Simulation summary

Q: What does r2SCAN give for BaTaF7 (P21/m, monoclinic)?
A: The root-mean-square displacement of Ba along one axis at 0 K is 0.038 Å, the root-mean-square displacement of Ta along one axis at 0 K is 0.032 Å and the root-mean-square displacement of F along one axis at 0 K is 0.069 Å.

Task: estimate the r2SCAN result for Cu2HfTe2Se (C2/m).
Answer: Fröhlich α (electrons) 0.500, electron polaron stabilization energy 9.6 meV, electron polaron effective mass 1.1 m_0, dimensionless Fröhlich hole–phonon coupling constant 0.293, binding energy of the hole polaron 5.6 meV and hole polaron effective mass 0.35 m_0

Task: estimate the r²SCAN+U result for Ni3O4 (Cmmm, orthorhombic).
Answer: magnetic moment per atom 0.0 Bohr magnetons per atom

Task: estimate the r2SCAN result for La5Al2 (Ibam).
Answer: Drude plasma frequency 2.37 eV, vF,rms 2.54 ×10⁵ m/s, ρλ 23.9 ×10⁻¹⁶ Ω m², smallest principal plasma frequency 2.02 eV, maximum plasma frequency 2.88 eV and best-axis ρλ 17.0 ×10⁻¹⁶ Ω m²

Task: estimate the r2SCAN result for ordered BaAg2Sn0.5Ge1.5 (P-4m2, tetragonal).
Answer: absorption cross section per particle volume (C_abs/V) for a small sphere immersed in water, 400 to 700 nm 26 μm²/μm³ and absorption cross section per particle volume (C_abs/V) for a small sphere immersed in water, 700 to 1350 nm 7.1 μm²/μm³

Task: estimate the r2SCAN result for sodium sulfate (Cmcm, orthorhombic).
Answer: rigidity modulus 27.3 GPa, E-modulus 69.1 GPa, Poisson's ratio (μ) 0.27, crystal density 2.74 g/cm3, bulk modulus 48.7 GPa and A^U 0.53
Measurements on Na2SO4 (Cmcm) find a density of 2.696 g/cm³ (III (orthorhombic)). Measurements on Na2SO4 (thenardite, Fddd) find a shear modulus of 22.3 GPa (single crystal, 298 K, isotropic average) and a bulk modulus of 43.4 GPa (single crystal, 298 K, adiabatic).

Q: What does r²SCAN+rVV10 give for a hexagonal SrCuAs(10-12)/tetragonal CuInSe2(110) junction?
A: The work per unit area to separate the interface into two free surfaces is 1.24 J/m², the minimum distance across the interface d_min is 2.35 Å and the interfacial dipole is -1.49 eV.

Task: estimate the r2SCAN result for Ag6AuZn2 (C2/m, monoclinic).
Answer: bare Drude plasma energy 7.64 eV, smallest principal Drude plasma energy ħω_p 7.08 eV, plasmonic FOM (−Re ε/Im ε) at 633 nm 3.4, solar absorptance at zero transmittance 14 %, visible light transmittance of a 10 nm film 44 % and spectral width of the hyperbolic regime 0.00 eV

Q: What does PBEsol give for the (11-20) surface of Gd2Tl (P63/mmc) (5.4 Å film) (remark: doubtful: the result may have an error that comes from the set-up or the analysis)?
A: The largest single-site spin moment (m_max) is 7.376 μ_B.

Task: estimate the r2SCAN result for ScCr2Nb3N6 (P63/mcm, hexagonal).
Answer: largest atomic magnetic moment 2.41 μ_B, volume magnetization μ0M 0.00 T, spin polarization ratio at the Fermi energy (absolute value) 0.00 % and energy gain of the FM state over the most stable alternative spin configuration -20 meV per magnetic atom

Task: estimate the r²SCAN+U result for TaVO4 (I41md, tetragonal) (at T = 300 K).
Answer: a-axis lattice thermal conductivity of a single 100 nm grain 6.9 W/m·K, grain-interior phonon thermal conductivity parallel to b at 100 nm grain size 6.9 W/m·K and single-grain lattice thermal conductivity κl (c axis, 100 nm grain) 6.4 W/m·K

Q: What does HSE12 give for a 2D slab of MgSnSi2O6 (two monolayers in the same orientation, tin above silicon) (remark: doubtful)?
A: The EA is 0.6 eV.

Task: estimate the MVS result for CaIrO3-type alumina.
Answer: electron band mass 0.38 m_0

Q: What does r2SCAN give for TaPd3Au (C2/m, monoclinic)?
A: The partial DOS of Ta 5d states at EF per eV and Ta atom is 0.82, the partial DOS of Pd 4d states at EF per eV and Pd atom is 0.18 and the partial DOS of Au 5d states at EF per eV and Au atom is 0.11.

Task: estimate the AM05 result for Hg3HfSe2Br6 (P21/c, monoclinic).
Answer: electron band mass 0.47 m_0

Q: What does r2SCAN give for iridium disulfide (Pnma, orthorhombic) (at T = 600 K)?
A: The median group speed of heat-carrying modes in the direction of best heat conduction is 2.2 km/s and the median lifetime of phonons carrying heat along the best-conducting direction is 14 ps.

Task: estimate the r²SCAN with HSE06 band edges result for Li(Ca) in Ca2PdO4 (Pbam, orthorhombic) (remark: further charges may be stable).
Answer: no-phonon line energy for electron trapping by the defect in charge state 0 1.97 eV, lattice relaxation energy for electron capture by the 0 charge state 0.46 eV, mean energy of the phonons coupled to electron capture by a center of charge 0 63 meV, HR factor S, lower limit (e⁻ capture, charge state 0) 7.4, classical electron capture barrier for charge state 0 1.21 eV and emission maximum assuming radiative electron capture by a center of charge 0 1.50 eV

Q: What does r2SCAN give for Li4WO5 (P-1, triclinic)?
A: The wavenumber of the highest-lying longitudinal polar phonon is 858 cm⁻¹.

Q: What does HSE06 + spin-orbit coupling give for free carriers (electrons) in antimony trisulfide (P21/c, monoclinic)?
A: The Seebeck coefficient α for a doping density of 1e+18/cm³ at 900 K is -670 μV/K, the Seebeck coefficient α for a doping density of 1e+19/cm³ at 900 K is -472 μV/K, the Seebeck coefficient α for a doping density of 1e+20/cm³ at 900 K is -282 μV/K and the Seebeck coefficient α for a doping density of 1e+21/cm³ at 900 K is -133 μV/K.

Q: What does HSE06 give for the Se 3d5/2 core level of ordered ZnTe0.5Se0.5 (P-4m2, tetragonal)?
A: The binding energy below the valence band edge is 52.96 eV.

Q: What does r2SCAN give for YIr2Ga2 (I4/mmm, tetragonal)?
A: The formation energy per atom is -0.7 eV atom⁻¹.

Task: estimate the r2SCAN result for GaAl3N4 (Pmn21) (remark: signs depend on the cell's orientation).
Answer: electronic EO coefficient r33^el 0.35 pm/V, electronic EO coefficient r23^el 0.10 pm/V, electronic EO coefficient r13^el 0.10 pm/V, electronic EO coefficient r42^el 0.09 pm/V and electronic EO coefficient r51^el 0.10 pm/V

Q: What does r2SCAN give for Zr3InCN (P-3m1, trigonal)?
A: The formation energy per atom is -1.2 eV atom⁻¹.

Q: What does r2SCAN give for MoNiP2 (P63/mmc) (remark: without LO-TO splitting)?
A: The highest-frequency Γ mode without LO–TO splitting is 393 cm⁻¹.